First-principles data

Compound	Space group	Theory	Remark	Result
Ir(111) on a SrO(001) substrate	-	r²SCAN+rVV10	this method failed a lab check: a work of adhesion's change between two substrates	work of separation 1.03 J/m²; work of adhesion (at most twice the metal's surface energy) 1.03 J/m²; contact angle 130 degrees
NaAlS2	I-4m2	DFT (PBEsol)	-	hole mass (harmonic mean over directions) 0.948 m_e; elastic constant C11 126.8 GPa; elastic constant C12 1.99 GPa; elastic constant C13 18.28 GPa; elastic constant C33 90.37 GPa